First-principles data

## antiperovskite MgCNi<sub>3</sub>
PBE results
cell volume V (5 atoms): 55.70 Å³

## Mo<sub>5</sub>Fe<sub>3</sub> (space group No. 65)
PBEsol results
volume of the conventional unit cell: 219.5 Å³
number of atoms in the cell: 16

## AuRhS<sub>2</sub> (space group No. 13)
PBEsol results
unit cell volume: 144.0 Å³
number of formula units Z: 2

## Si<sub>3</sub>Ge (space group No. 9)
PBE results
conventional cell volume: 308.5 Å³
number of formula units Z: 4
volume per atom: 19.28 Å³